Simulation summary

crystal; space group; method; remark; result
triclinic Ti5O9; P-1; r2SCAN+U; -; total magnetic moment per formula unit 0.00 μB
orthorhombic Ga2TeSe2; Imm2; HSE06+D3; -; total spin moment per formula unit 0.00 μB
YCu3V4O12; Im-3; DFT-r2SCAN; -; net moment 2.0 μB/formula unit
orthorhombic Mn4Fe3S7; Pmmn; DFT-r2SCAN; -; M_tot 0.00 μB per formula unit
rhombohedral V3W3Si2; R32; DFT-r2SCAN; -; total spin moment per formula unit 0.00 μB
rhombohedral Fe3Ge2; R-3m; vdW-DF-cx; other calculations of this phase find no net moment; total spin moment 4.87 μB per formula unit
trigonal Ra10(PO4)6S; P-3; DFT-r2SCAN; -; net magnetic moment per f.u. 0.00 μ_B
rhombohedral Mn4GeSi3; R3; DFT-r2SCAN; -; magnetic moment 8.2 μB per formula unit